Calculated properties

r2SCAN+rVV10 gives LaPaSe4 (space group P2/m) a formation energy per atom of -1.78 eV atom⁻¹.